Simulation summary

Pd8TeSe (C2) was studied in PET-MAD-S 1.6 (machine-learned potential), where its cell volume V equals 321.4 Å³ and its number of formula units Z equals 2.
Within SevenNet-0 (machine-learned potential), Mg2Hg3Zn2Te7 (R3m) is found to have a unit cell volume (hexagonal axes, 42 atoms) of 1427 Å³ and a volume per atom of 33.98 Å³.
Within SevenNet-l3i5 (machine-learned potential), YIr2P2 (P4/nmm) is found to have a unit cell volume of 163.0 Å³ and a number of atoms in the cell of 10.
Within MS-PBEl, ZrAuAl2 (P4/mmm) is found to have a volume of the unit cell of 69.44 Å³, a number of atoms in the cell of 4 and a volume per atom of 17.36 Å³.
Within GGA-PBE, BeF2 (I-43m) is found to have a unit cell volume (Z = 12) of 612.0 Å³ and a volume per atom of 17.00 Å³.
Rb2NaLiCa4I12 (P2_1/c) was studied in r2SCAN+rVV10, where its unit cell volume (80 atoms) equals 3185 Å³.
CsCl-type CsH (Pm-3m) was studied in GGA-PBEsol, where its unit cell volume (Z = 1) equals 51.68 Å³.
Within PBE+D3(BJ), NbWMo2Se8 (Pmm2) is found to have a unit cell volume of 240.4 Å³, a number of atoms in the cell of 12 and a volume per atom of 20.04 Å³.